Computed values

r2SCAN+rVV10 run on Bi₂CdF₁₂ [No. 2] finished: atomic volume = 14.3 Å3/atom